DFT-LDA predicts that hexagonal Al6RhGe2 in P-62m has a density of states within about 0.2 eV of the Fermi level of 0.205 states/eV per atom.
HSE predicts that the point defect Au_{i} in orthorhombic HfO2 in Pca21 (remark: further charges may be stable) has a transition level above valence band (+4/+3) of 0.23 eV, a transition level below conduction band (+4/+3) of 5.85 eV, a transition level above valence band (+3/+2) of 1.65 eV, a transition level below conduction band (+3/+2) of 4.43 eV, a transition level above valence band (+2/+1) of 1.67 eV and a transition level below conduction band (+2/+1) of 4.42 eV.